[optB86b-vdW] monoclinic RbInO (space group C2/m): total magnetic moment = 0.00 μB/formula unit
[r2SCAN+rVV10] orthorhombic Sc₄As₃S (space group Cmmm): total magnetic moment = 0.00 μB per formula unit
[r2SCAN meta-GGA] Ba2YNbO6 (space group Fm-3m): magnetic moment per formula unit = 0.00 μB
[DFT (PBE)] Cs2HgS2 (space group I4/mmm): total magnetic moment = 0.00 μB per formula unit
[revPBE] hexagonal Eu₉MgB₂₀O₄₁S₂ (space group P6₃/m): net magnetic moment = 57.00 μB/formula unit
[DFT (PBEsol)] TiTaO4 (space group P4/mmm) (remark: another spin order may be lower): total magnetization per formula unit = 0.98 μB
[r2SCAN meta-GGA] orthorhombic Co₂Pt₃Ge₃ (space group Pbam): magnetic moment = 0.00 μB per formula unit
[r2SCAN meta-GGA] orthorhombic RuSi (space group Pnma): net magnetic moment = 0.00 μB/formula unit
[DFT (PBE)] cubic antiperovskite K₃OBr: magnetic moment per formula unit = 0.00 μB
[r2SCAN meta-GGA] CsVI3 (space group P63/mmc): net magnetic moment = 0.00 μB per formula unit
[r2SCAN+rVV10] InTe-I: magnetic moment per formula unit = 0.00 μB
[r2SCAN+U] triclinic Li₃Fe(BO₃)₂ (space group P1̄): total magnetic moment = 0.00 μB per formula unit
[r2SCAN meta-GGA] Co6Rh (space group C2/m) (remark: another spin order may be lower): total magnetization per formula unit = 12.20 μB
[r2SCAN meta-GGA] trigonal Co₂NCl (space group P3m1) (remark: another spin order may be lower): net moment = 3.92 μB/formula unit
[DFT-LDA] MnRhNiAl (space group Pmmm) (remark: another spin order may be lower): magnetic moment = 4.31 μB/formula unit
[rVV10] A15 Ti₃Ir: total spin moment = 0.00 μB/formula unit
[DFT (PBEsol)] cubic Lu₃Au₃Sb₄ (space group I4̄3d): magnetic moment per formula unit = 0.00 μB
[r2SCAN+rVV10] K4TeI2 (space group P4122): net magnetic moment = 0.00 μB per formula unit
[r2SCAN meta-GGA] tetragonal BeNi₄Al₆SiO₁₆ (space group I4̄2d): magnetic moment per formula unit = 0.00 μB
[optB86b-vdW] rhombohedral Hg₈IBr (space group R3m): magnetic moment per formula unit = 0.00 μB
[r2SCAN+U] monoclinic La₂NiInO₆ (space group P2₁/c): total magnetic moment per formula unit = 1.0 μB
[r2SCAN meta-GGA] triclinic Pt₅Cu₄Sb (space group P1̄): net moment = 0.00 μB/formula unit
[r2SCAN meta-GGA] rhombohedral Zr₅In₂C₃ (space group R3̄m): net moment = 0.00 μB/formula unit
[HSE06 hybrid DFT] tetragonal Cu₄ZrS₄ (space group I4̄2m): total magnetic moment per formula unit = 0.00 μB
[HSE06 hybrid DFT] AgScTe2 (space group P3m1): magnetic moment = 0.00 μB per formula unit
[PBEsol+SOC] VO2 (space group Pbcn): total magnetization per formula unit = 1.00 μB
[r2SCAN meta-GGA] orthorhombic Na₂SrSn (space group Pmmn): magnetic moment per formula unit = 0.00 μB
[r2SCAN meta-GGA] MnRuAs2 (space group Pmc21): net magnetic moment = 2.98 μB/formula unit
[PBE+U] triclinic Mn₄TiVO₈ (space group P1) (remark: another spin order may be lower): magnetic moment = 0.99 μB per formula unit
[r2SCAN+rVV10] tetragonal YSi (space group I4₁/amd) (remark: the magnetic order is undecided): net moment per formula unit = 0.23 μB
[DFT (PBEsol)] hexagonal Ba₃CoN₃ (space group P6₃/m): total magnetization = 0.00 μB per formula unit
[DFT (PBE)] orthorhombic MnCoPt₂Ni₄ (space group Pmm2) (remark: another spin order may be lower): net moment = 8.99 μB/formula unit